First-principles data

1. YScInN3 (P3m1, trigonal): DFT (PBEsol) single-crystal elastic constant C33 343.3 GPa, single-crystal elastic constant C44 89.12 GPa, ν_H 0.260, polycrystalline longitudinal elastic wave velocity v_l 7.172 km s⁻¹, v_t (polycrystal) 4.085 km s⁻¹, Debye temperature derived from elastic moduli 579.9 K